Calculated properties

Calculations on AlPd2Zr [R-3m] with r²SCAN yield an optical absorption per unit volume of a small spherical particle in water between 400 and 700 nm of 18 μm²/μm³ and an optical absorption per unit volume of a small spherical particle in water between 700 and 1350 nm of 8.6 μm²/μm³.
Calculations on a self-trapped hole in IrP2 [P21/c] with r²SCAN (remark: no self-trapped carrier was found) yield an E_ST of 0.00 eV.
Calculations on CaCl5Cs2Tl [P4/mmm] with r2SCAN+rVV10 yield an EFG V_zz (Ca) of 1.21 ×10²¹ V/m², a η_Q(Ca) of 0.00, a Ca quadrupolar coupling magnitude of 1.19 MHz and a frequency of the uppermost Ca NQR line of 0.255 MHz.
With r²SCAN, we obtain for OSn2Ti6 [I4/mmm] a mean atomic volume of 16.2 Å³ per atom.
Calculations on AgGa3Hf2 [Cm] with r²SCAN yield a ⟨q_Bader⟩(Hf) of 1.39 e, a ⟨q_Bader⟩(Ag) of -0.89 e and a ⟨q_Bader⟩(Ga) of -0.63 e.
Calculations on the YNi2 (111)/CaMg2As2 (0001) interface with r2SCAN+rVV10 yield a minimum interfacial distance of 2.31 angstrom.
Calculations on La2O2Zn [I4/mmm] with r²SCAN yield an elastic shear modulus of 21.9 GPa, a tensile modulus of 58.4 GPa, a Poisson's ratio σ of 0.33, a mass per unit volume of 5.69 g/cm^3, a hydrostatic bulk modulus of 55.8 GPa and a universal anisotropy index A^U of 3.7.
With r²SCAN, we obtain for the Nb 3d core level of Ti3P-type Nb3Si (reference: niobium, in space group 229) a XPS binding energy referenced to E_F of 202.84 eV, a ΔBE of 0.54 eV, an initial-state component of the XPS chemical shift of 0.51 eV and a relaxation contribution to the binding energy shift of 0.03 eV.
Calculations on AlIn2Mg [P4mm] with r²SCAN yield an optical absorption per unit volume of a small spherical particle in water between 400 and 700 nm of 3.0 μm²/μm³ and an optical absorption per unit volume of a small spherical particle in water between 700 and 1350 nm of 0.80 μm²/μm³.
Calculations on a random alloy of Cu2VAsO7 [C2/c] with HSE yield a calculated band-gap energy of 3.57 eV.
Calculations on Cr8Ta3W [P3m1] with r²SCAN yield an imaginary part of the interband dielectric function at 0.5 eV of 90, an imaginary part of the interband dielectric function at 0.75 eV of 60, an imaginary part of the interband dielectric function at 1 eV of 37, an imaginary part of the interband dielectric function at 1.25 eV of 36, an imaginary part of the interband dielectric function at 1.5 eV of 35 and an imaginary part of the interband dielectric function at 2 eV of 37.
Calculations on MgMn3Rh4 [Pmmm] with r²SCAN yield an elastic constant C44 of 66.7 GPa, an elastic constant C55 of 101 GPa and an elastic constant C66 of 97.5 GPa.
Calculations on ZrPd2Pt [Cmcm] with r²SCAN yield an intraband plasma frequency of 3.33 eV, an rms electron group velocity at E_F of 4.95 ×10⁵ m/s, a ρ_0λ product of 25.5 ×10⁻¹⁶ Ω m², a smallest principal plasma frequency of 2.80 eV, an ω_p,max of 3.91 eV and a resistivity–mean free path product along the best axis of 16.3 ×10⁻¹⁶ Ω m².
With HSE, we obtain for As4KN3O6 [P6/mmm] a calculated E_g^dir of 4.45 eV and a calculated band gap with SOC of 4.11 eV.
Calculations on Rh4Si2Zn [P4/mmm] with r²SCAN yield a ħω_p (intraband, unscreened) of 6.23 eV, a lowest volume plasmon energy E_p of 20.90 eV, a plasmonic figure of merit −ε′/ε″ at 633 nm of 0.10, an absorptance averaged over the solar spectrum in the opaque limit of 41 %, a luminous transmittance of a 10 nm thick film of 29 % and a spectral width of the indefinite-permittivity range of 0.00 eV.
Calculations on the Sn 3d5/2 core level of ordered Sn0.75Ge0.25O2 [Immm] with HSE yield a core-level-to-VBM binding energy difference of 481.16 eV.